[r2SCAN] TiNiIrZn (F-43m): net magnetization = 0.080 T, spin polarization ratio at the Fermi level = -20 %
[r2SCAN+rVV10] glassy Hf0.6Al0.4O0.72N0.72 (remark: a learned potential made the glass): harmonic lattice specific heat CV at 100 K = 0.120 J/(g K), harmonic lattice specific heat CV at 150 K = 0.183 J/(g K), harmonic lattice specific heat CV at 200 K = 0.236 J/(g K), harmonic lattice specific heat CV at 250 K = 0.279 J/(g K), harmonic lattice specific heat CV at 300 K = 0.311 J/(g K), harmonic lattice specific heat CV at 400 K = 0.354 J/(g K)
[r2SCAN] Rb2MnCrS4 (Fddd): mean local plus induced spin moment per Mn atom = 4.55 μ_B, mean local plus induced spin moment per Cr atom = 1.57 μ_B
[r2SCAN] BeCdGe2P4 (I-4): calculated E_gap = 1.2 eV